Computed values

Ti2TaNbC4 (Pmmm)
functional: BEEF-vdW
cell volume V: 86.05 Å³
number of formula units Z: 1

HgSnAs (C2)
functional: OFR2
conventional cell volume: 317.2 Å³
number of atoms in the cell: 12
volume per atom: 26.44 Å³

NaPb3 (Pm-3m)
functional: r²SCAN
conventional cell volume: 117.8 Å³
number of formula units Z: 1

BaGa4O7 (P63/m)
functional: HSE06
cell volume (Z = 2): 306.4 Å³

tetragonal CaWO₄
functional: PET-OMat-S (machine-learned potential)
volume of the unit cell (24 atoms): 325.6 Å³
volume per atom: 13.57 Å³

spinel CdCr₂S₄
functional: GGA-PBE
cell volume V (56 atoms): 1096 Å³
volume per atom: 19.57 Å³

Mo₂Co₃Ni (P6̄m2)
functional: EAM (force field)
unit cell volume (6 atoms): 78.39 Å³

AgTiO3 (P-1)
functional: r²SCAN
unit cell volume: 247.6 Å³
number of formula units Z: 4
volume per atom: 12.38 Å³

NaFeCr₄S₈ (Cm)
functional: r²SCAN
unit cell volume (Z = 2): 527.8 Å³

BaAl₂HfO₆ (I4̄2m)
functional: GGA-PBEsol
unit cell volume (Z = 2): 214.6 Å³

PbMgS2 (P3m1)
functional: PET-OMat-S (machine-learned potential)
unit cell volume: 115.6 Å³
number of formula units Z: 1

Mo₅Ge₃ (I4/mcm)
functional: GGA-PBEsol
cell volume V (Z = 4): 474.3 Å³
volume per atom: 14.82 Å³

CsCuHfTe₃ (P2₁/m)
functional: r2SCAN+rVV10
unit-cell volume (Z = 2): 393.2 Å³
volume per atom: 32.77 Å³

BaHgSnTe₄ (Fdd2)
functional: r2SCAN+rVV10
unit cell volume: 8508 Å³
number of formula units Z: 32
volume per atom: 37.98 Å³

MgBe2Se3 (Cmc21)
functional: r2SCAN+rVV10
unit cell volume: 472.6 Å³
number of atoms in the cell: 24

FeB-type HfSi
functional: PET-MAD-S 1.6 (machine-learned potential)
volume of the unit cell: 135.5 Å³
number of atoms in the cell: 8
volume per atom: 16.94 Å³